r2SCAN gives YAgAuIn in F-43m an electronic density of states N(EF) with SO coupling of 0.35 per eV per atom.

r2SCAN gives WCo5Al4 in P4/mmm an electronic density of states N(EF) with SO coupling of 0.25 per eV per atom and a cohesive energy Ec including the spin-orbit interaction of 4.91 eV per atom.

r2SCAN gives Sr6Ga2Bi in Immm an electronic density of states N(EF) with SO coupling of 0.49 per eV per atom.

r2SCAN predicts that HfIrPtCu in Pmmm has an electronic density of states N(EF) with SO coupling of 0.18 per eV per atom and a cohesive energy Ec including the spin-orbit interaction of 6.15 eV per atom.

r²SCAN+rVV10 gives RhAuBi4 in P4/mmm an electronic density of states N(EF) with SO coupling of 0.35 per eV per atom.

r2SCAN predicts that Nb2IrAu in P4/mmm has an electronic density of states N(EF) with SO coupling of 0.65 per eV per atom.

r2SCAN gives Hf2CuAs in P21/m an electronic density of states N(EF) with SO coupling of 0.52 per eV per atom.

r2SCAN gives Zr2Ti4Au3N3 in C2/c an electronic density of states N(EF) with SO coupling of 0.52 per eV per atom.

r2SCAN gives Co2AuSi4 in R-3m an electronic density of states N(EF) with SO coupling of 0.37 per eV per atom.

r2SCAN gives Y2ZnSn in P21/m an electronic density of states N(EF) with SO coupling of 0.67 per eV per atom.

r2SCAN predicts that NbW6Mo3 in P21/m has an electronic density of states N(EF) with SO coupling of 0.38 per eV per atom.

r²SCAN+rVV10 gives Rb3CePu3S8 in R-3m an electronic density of states N(EF) with SO coupling of 0.92 per eV per atom.